Task: estimate the DFT-HSE06 result for BeF6InRb in P2_1/m, #11.
Answer: calculated minimum direct energy gap 7.38 eV and calculated band gap including spin-orbit coupling 7.34 eV

In the lab, GaP (F-43m) shows a smallest direct gap of 2.78 eV (zincblende, 300 K) and a band gap of 2.3 eV (zinc-blende, indirect).
Q: What does GW (G0W0@r2SCAN) give for zinc-blende GaP in F-43m, #216?
A: The calculated minimum direct energy gap is 2.89 eV, the spectral weight of the quasiparticle peak at the VBM is 0.78, the quasiparticle residue at the bottom of the conduction band is 0.80, the calculated band gap including spin-orbit coupling is 2.39 eV and the calculated E_g^dir (with SOC) is 2.87 eV.

Task: estimate the DFT-HSE06 result for kyawthuite (BiO4Sb).
Answer: calculated minimum direct energy gap 4.39 eV

Q: What does DFT-HSE06 give for CaO6SrVW in P-1, #2?
A: The calculated minimum direct energy gap is 1.31 eV, the theoretical density is 6.31 g/cc and the formation energy ΔE_cp relative to the most competing phases is 32 meV/atom.

Task: estimate the DFT-HSE06 result for Ru8S3Te13 in R3, #146.
Answer: calculated minimum direct energy gap 1.12 eV and calculated band gap including spin-orbit coupling 0.81 eV

Task: estimate the B3LYP result for ferroelectric P2S6Sn2 (using the r²SCAN-relaxed structure) (remark: it relaxed far from the starting structure).
Answer: calculated minimum direct energy gap 3.39 eV

Task: estimate the GW (G0W0@HSE06) result for CdIn4Sb4Se in R3m, #160.
Answer: calculated minimum direct energy gap 0.31 eV, spectral weight of the quasiparticle peak at the VBM 0.74 and quasiparticle residue at the bottom of the conduction band 0.76

Task: estimate the DFT-HSE06 result for Zn4TeSeS2 in I-4.
Answer: calculated minimum direct energy gap 2.56 eV

Q: What does DFT-HSE06 give for K3NaTe4 in Immm, #71?
A: The calculated minimum direct energy gap is 1.21 eV, the calculated band gap including spin-orbit coupling is 0.55 eV and the calculated E_g^dir (with SOC) is 1.18 eV.

Task: estimate the DFT-HSE06 result for Br7SZr3 in P3m1, #156.
Answer: calculated minimum direct energy gap 1.48 eV

Q: What does DFT-HSE06 give for B2BiLiO5 in C2/c, #15?
A: The calculated minimum direct energy gap is 4.94 eV, the calculated band gap including spin-orbit coupling is 4.36 eV and the calculated E_g^dir (with SOC) is 4.49 eV.

Task: estimate the DFT-HSE06 result for O3PdS in P2_1/m, #11.
Answer: calculated minimum direct energy gap 2.70 eV and calculated band gap including spin-orbit coupling 2.37 eV